Calculated properties

CdSnF6 [No. 148] / r2SCAN / electron polaron coupling constant α: 3.83 / polaron binding energy for electrons: 162 meV / electron polaron mass: 1.3 m_e / mean polar LO phonon energy: 40 meV
La2InTe [Cmcm], temperature: 300, mass of: La, mass: 40.0 / Boltzmann equation in the hybrid HSE06, with La's mass set to 40 (remark: without scattering by electrons; metallic, and in good metals electrons carry most of the heat; the lattice part leaves out scattering by electrons, so may be too high) / average lattice thermal conductivity at 300 K from the Boltzmann transport equation (HSE06, mass of one element changed): 9.97 W m⁻¹ K⁻¹ / phonon thermal conductivity κ_ph in the best heat-conducting direction at 300 K from HSE06 Boltzmann transport, with the mass of one atomic species altered: 12.65 W m⁻¹ K⁻¹ / phonon thermal conductivity κ_ph in the lowest-κ direction at 300 K, from the Boltzmann equation with the HSE06 hybrid functional and a modified mass for one element: 4.67 W m⁻¹ K⁻¹ / κ_L,max/κ_L,min at 300 K (HSE06 phonon BTE, mass of one element altered): 2.71 / directionally averaged lattice thermal conductivity of the isotopically pure crystal at 300 K from the Boltzmann transport equation using HSE06, with an altered atomic mass for one element: 10.26 W m⁻¹ K⁻¹ / a-axis lattice thermal conductivity at 300 K (BTE, HSE06, atomic mass of one element modified): 12.58 W m⁻¹ K⁻¹
Ca3Al2As4 [C2/c], holes / r2SCAN with spin–orbit coupling / Seebeck coefficient at 900 K and a carrier concentration of 1e+18 cm⁻³: 535 μV K⁻¹ / Seebeck coefficient at 900 K and a carrier concentration of 1e+19 cm⁻³: 339 μV K⁻¹ / Seebeck coefficient at 900 K and a carrier concentration of 1e+20 cm⁻³: 163 μV K⁻¹ / Seebeck coefficient at 900 K and a carrier concentration of 1e+21 cm⁻³: 57 μV K⁻¹
MgCd7Te8 [No. 216] / r2SCAN+rVV10 / mean coefficient of linear thermal expansion at 100 K: 2.2 ppm/°C / mean coefficient of linear thermal expansion at 200 K: 4.2 ppm/°C / mean coefficient of linear thermal expansion at 300 K: 4.7 ppm/°C / mean coefficient of linear thermal expansion at 400 K: 4.9 ppm/°C / mean coefficient of linear thermal expansion at 500 K: 5.0 ppm/°C / mean coefficient of linear thermal expansion at 700 K: 5.1 ppm/°C
TiAuIn [P63/mmc] / r2SCAN / normalized volume derivative of the magnetic moment, (V/M)(dM/dV): 0.95 / inverse volume compressibility: 112 GPa
K2TlFeF6 [No. 14] / r2SCAN+U / electric field gradient V_zz at Fe: 0.60 ×10²¹ V/m² / electric field gradient asymmetry η at the iron nucleus: 0.11
C16H16N4O4 [No. 2] / r2SCAN+rVV10 shifted to the HSE06 gap / direct optical absorption onset E_onset at 1 μm⁻¹: 3.70 eV / computed absorption threshold measured from the band-gap energy: 0.09 eV / direct optical absorption onset E_onset at 10 μm⁻¹: 4.02 eV / direct absorption coefficient at 589 nm: 0.00 per μm / photovoltaic efficiency limit of a 0.5 μm film from direct optical transitions: 0.6 %
Sr2Sn [Pnma] / HSE06 with spin–orbit coupling / thermoelectric power of the undoped crystal at 300 K: -235 μV K⁻¹ / thermoelectric power of the undoped crystal at 600 K: -195 μV K⁻¹ / thermoelectric power of the undoped crystal at 900 K: -204 μV K⁻¹
scandium triiodide [No. 148], negative charge carriers (e⁻) / r2SCAN with spin–orbit coupling / Seebeck coefficient at 300 K and a carrier concentration of 1e+18 cm⁻³: -738 μV K⁻¹ / Seebeck coefficient at 300 K and a carrier concentration of 1e+19 cm⁻³: -539 μV K⁻¹ / Seebeck coefficient at 300 K and a carrier concentration of 1e+20 cm⁻³: -342 μV K⁻¹ / Seebeck coefficient at 300 K and a carrier concentration of 1e+21 cm⁻³: -151 μV K⁻¹
Zr3Cu4Si4 [No. 71] / r2SCAN / mean imaginary dielectric constant ε₂ due to interband transitions at wavelengths of 800 to 2500 nm: 23
Tl3Ho2TmSe6 [No. 12] / r2SCAN+rVV10 / mean Bader effective charge Q_B of Tl: 0.58 e / mean Bader effective charge Q_B of Ho: 1.88 e / mean Bader effective charge Q_B of Tm: 1.90 e / mean Bader effective charge Q_B of Se: -1.23 e
NbB(010) (Cmcm)/Ag3Sn(001) (Pmmn), fit 3 / r2SCAN+rVV10 / interfacial work of separation: 3.02 J m⁻² / minimum interfacial distance: 2.86 Å / CPD: -0.0209 eV
InGaBP3 [No. 186] / PBEsol / polycrystalline shear modulus in the Voigt-Reuss-Hill approximation: 43.27 GPa / polycrystalline Young's modulus (Hill): 111.1 GPa / elastic stiffness constant C11: 127.5 GPa / elastic stiffness constant C12: 58.20 GPa / elastic stiffness constant C13: 45.42 GPa / elastic stiffness constant C33: 237.7 GPa
Zr3S5Te [No. 156], uniaxial strain ∥ [11-20]: +3%, transverse dimensions constant / MN12-SX / computed energy gap: 0.00 eV
Ag2SiSe3 [No. 14], chlorine dopant on a selenium site (4-fold site), 1/12 substitution / HSE06 / computed largest E_g near the Fermi energy: 1.493 eV / computed occupied-unoccupied gap: 0.000 eV
half-Heusler DyNiSb / r2SCAN (remark: signs depend on the cell's orientation) / electrooptic constant r41: 2.16 pm/V
theta-aluminum oxide, complex formed by a nitrogen dopant on an oxygen site and the aluminum vacancy / HSE06 (remark: N_O–v_Al(-3) may not be converged; N_O–v_Al can rearrange into a lower defect) / spin magnetic moment in the -3 charge state: 1 μ_B
VMn2Co5 [No. 139] / r2SCAN / ħω_p (intraband, unscreened): 2.90 eV / lowest plasmon energy: 15.69 eV / localized surface plasmon resonance quality factor −ε_1/ε_2 at 633 nm: 0.03 / solar absorptivity of the opaque material: 39 % / fraction of daylight transmitted by a 10-nm-thick film: 14 % / hyperbolic window width: 0.00 eV
Sr2TiMoO6 [C2/m] / HSE06 / computed energy gap: 0.54 eV
Sr2GeTe2S2 [No. 11] / r2SCAN with spin–orbit coupling (remark: The undoped crystal's own electrons and holes change the coefficient by 10 μV/K or more up to 10¹⁸ per cm³ at 600 K and up to 10¹⁹ at 900 K, and the second set's often at heavier doping and lower temperature too. Those values hang on the gap, and on giving electrons and holes the same relaxation time. r2SCAN usually makes a gap too narrow. HSE06 gives these bands a gap of 0.99 eV) / thermoelectric power of the undoped crystal at 300 K: -233 μV K⁻¹ / thermoelectric power of the undoped crystal at 600 K: -181 μV K⁻¹ / thermoelectric power of the undoped crystal at 900 K: -166 μV K⁻¹
C8H4Br2O2 [No. 15] / r2SCAN+rVV10 / K/G: 2.48 / longitudinal sound velocity: 2.92 km/s / shear sound velocity: 1.49 km/s / Debye velocity: 1.67 km/s / characteristic Debye temperature Θ: 214 K / minimum phonon thermal conductivity: 0.60 W m⁻¹ K⁻¹
LiCuS [No. 194] / PET-OMat-S (machine-learned potential) / formation energy: -0.71 eV atom⁻¹
RhPtSi [No. 216] / r2SCAN / Rh 4d PDOS at E_F (states/eV/Rh atom): 0.42 / Pt 5d PDOS at E_F (states/eV/Pt atom): 0.20 / Si 3p PDOS at E_F (states/eV/Si atom): 0.17
BiTiO4 [P-1] / r2SCAN / mean atomic volume: 12.2 A^3/atom
MgCo2 [Fd-3m] / r2SCAN / crystallographic density D_x: 5.97 g cm⁻³ / cohesive energy: 3.69 eV atom⁻¹ / density of states at the Fermi energy: 0.67 per eV per atom
Ru2Co5Ni [No. 139] / PBEsol+DMFT / maximum PM-phase persistent d-shell moment: 0.538 μ_B / largest instantaneous d-shell magnetic moment: 1.573 μ_B / quasiparticle mass enhancement 1/Z: 1.736
LaZn2P2 [No. 139] / HSE06 / lowest q = 0 optical phonon frequency ν_opt (minus sign if imaginary): 84.85 cm-1
Sr2Pt4GeSb3 [No. 115] / r2SCAN / real part of the relative permittivity at 633 nm: -3.6 / ε″(633 nm): 12
Ba2Sr2O3 [No. 35] / r2SCAN / transverse acoustic velocity v_T in polycrystalline form: 1.704 km/s / θ_D from the mean sound velocity: 185.7 K
Ca2NiPtO6 [No. 12] / r2SCAN+U / density of states at the Fermi level with spin-orbit coupling: 0.31 per eV per atom
niobium(V) oxybromide [No. 113] / r2SCAN+rVV10 / rigidity modulus: 11.1 GPa / elastic modulus: 27.6 GPa / Poisson's ratio ν: 0.24 / crystallographic density D_x: 4.45 g cm⁻³ / inverse volume compressibility: 15.9 GPa / A^U: 2.7
IrSb3S6 [No. 11] / HSE06 / computed E_g^dir: 1.34 eV / computed fundamental gap including spin–orbit effects: 1.26 eV / computed lowest direct bandgap including spin-orbit interaction: 1.31 eV